* GaZr2(PO4)3 (space group R-3c, #167): r²SCAN electron mass (in the ab plane) 4.9 m_e, electron mass (along c) 4.0 m_e
* TlFe2AuBr8 (space group P-1, #2): r²SCAN+U+rVV10 electron mass (at 14° from c) 12 m_e, electron mass (at 15° from [1−10]) 29 m_e, electron mass (at 17° from [11−1]) 41 m_e
* NaBaPdH3 (space group P63/mmc): r²SCAN electron mass (in the ab plane) 0.98 m_e, electron mass (along c) 0.26 m_e
* C10H4Cl8N2Zn (space group P42nm, #102): r²SCAN+rVV10 electron mass (in the ab plane) 11 m_e, electron mass (along c) 2.0 m_e
* BaCaHg2F8 (space group I-4m2, #119): r²SCAN electron mass (in the ab plane) 0.57 m_e, electron mass (along c) 0.56 m_e
* MgWO3(TeO3) (space group R3, #146): r²SCAN+rVV10 electron mass (in the ab plane) 0.85 m_e, electron mass (along c) 1.2 m_e
* Y2ScCrS6 (space group P21/c, #14): r²SCAN electron mass (at 3° from the normal to the ab plane) 0.98 m_e, electron mass (along b) 3.4 m_e, electron mass (at 3° from a) 6.7 m_e
* NaGa4I5 (space group I4/m, #87): r²SCAN+rVV10 electron mass (in the ab plane) 0.40 m_e, electron mass (along c) 0.26 m_e
* CuMg30MnO32 (space group P4/mmm, #123): r²SCAN+U electron mass (in the ab plane) 46 m_e, electron mass (along c) 0.34 m_e
* Y4MnSe7 (space group Cm, #8): r²SCAN+rVV10 electron mass (along b) 0.32 m_e, electron mass (at 6° from a) 0.69 m_e, electron mass (at 6° from the normal to the ab plane) 2.4 m_e
* K3BAs2 (space group C2/c): r²SCAN+rVV10 electron mass (along [10−1]) 0.38 m_e, electron mass (along [101]) 0.88 m_e, electron mass (along b) 2.0 m_e
* Ba3PtSe2 (space group Immm, #71): r²SCAN+rVV10 electron mass (along a) 0.52 m_e, electron mass (along b) 0.82 m_e, electron mass (along c) 1.2 m_e
* CdTeBr6 (space group C2/m, #12): r²SCAN+rVV10 electron mass (at 17° from the normal to the bc plane) 1.0 m_e, electron mass (at 17° from c) 1.2 m_e, electron mass (along b) 3.6 m_e
* SrCaAl4O8 (space group Imm2, #44): r²SCAN electron mass (along b) 0.41 m_e, electron mass (along c) 0.43 m_e, electron mass (along a) 0.45 m_e
* Th(HSO4)2(SO4) (space group P-1, #2): r²SCAN electron mass (at 28° from [11−1]) 46 m_e
* Li2CaSiO4 (space group I-42m): r²SCAN electron mass (in the ab plane) 0.53 m_e, electron mass (along c) 0.51 m_e
* In6PoO12 (space group R-3, #148): r²SCAN electron mass (in the ab plane) 0.20 m_e, electron mass (along c) 0.24 m_e
* C3H9N9O (space group P21): r²SCAN+rVV10 electron mass (at 2° from a) 2.5 m_e, electron mass (along b) 9.7 m_e, electron mass (at 2° from the normal to the ab plane) 17 m_e
* RbLi2Mg2F7 (space group I4/mmm, #139): r²SCAN electron mass (in the ab plane) 0.53 m_e, electron mass (along c) 0.63 m_e
* Tl3U2PuTe6 (space group C2/m, #12): r²SCAN+rVV10 electron mass (along b) 0.90 m_e, electron mass (at 2° from a) 18 m_e
* Na2Pt(SeO3)2 (space group C2/m, #12): r²SCAN electron mass (along b) 0.69 m_e, electron mass (at 4° from the normal to the ab plane) 2.1 m_e, electron mass (at 4° from a) 3.8 m_e
* MgTiPd2Bi2 (space group I-42d, #122): r²SCAN electron mass (in the ab plane) 0.82 m_e, electron mass (along c) 0.46 m_e
* Rb3Y3NpO8 (space group R-3m, #166): r²SCAN electron mass (in the ab plane) 9.9 m_e
* KAgZnBr4 (space group P21/m): r²SCAN+rVV10 electron mass (along b) 0.31 m_e, electron mass (at 2° from a) 0.32 m_e, electron mass (at 2° from the normal to the ab plane) 0.36 m_e
* Sb3PoO9 (space group Cmcm, #63): r²SCAN electron mass (along b) 3.0 m_e, electron mass (along c) 3.1 m_e, electron mass (along a) 4.6 m_e
* Ba3Mn2Ge4O14 (space group C2, #5): r²SCAN+U electron mass (at 10° from c) 2.2 m_e, electron mass (along b) 2.3 m_e, electron mass (at 10° from the normal to the bc plane) 7.4 m_e
* Pt2RhO6 (space group C2/m, #12): r²SCAN+rVV10 electron mass (at 8° from [101]) 2.7 m_e, electron mass (along b) 3.3 m_e, electron mass (at 30° from c) 6.0 m_e
* RbCuMgF6 (space group Imma, #74): r²SCAN electron mass (along b) 2.0 m_e
* K3FeO2 (space group P41212, #92): r²SCAN electron mass (in the ab plane) 1.2 m_e, electron mass (along c) 6.9 m_e
* YZr9O20 (space group P1, #1): r²SCAN electron mass (at 5° from b) 8.5 m_e
* KLiSnSe2 (space group C2/m, #12): r²SCAN+rVV10 electron mass (along b) 0.17 m_e, electron mass (along [10−1]) 0.39 m_e, electron mass (at 27° from the normal to the ab plane) 0.55 m_e
* Cs2Pd3S4 (space group Fmmm, #69): r²SCAN+rVV10 electron mass (along a) 0.76 m_e, electron mass (along b) 1.6 m_e, electron mass (along c) 2.4 m_e